Computed values

HSE gives a neutral Sr vacancy (4-fold site) in Sr5Pb3F in Fmmm (36-atom cell) a D(E) averaged from about 0.4 eV below to about 0.4 eV above EF of 0.477 states/eV per atom.